C2H5N4O3PZn (P21/c) by r2SCAN+rVV10 -> nearest neighbours (N–H) 1.01 Å, nearest neighbours (C–N) 1.17 Å, nearest neighbours (P–H) 1.40 Å, nearest neighbours (P–O) 1.53 Å, nearest neighbours (Zn–N) 1.92 Å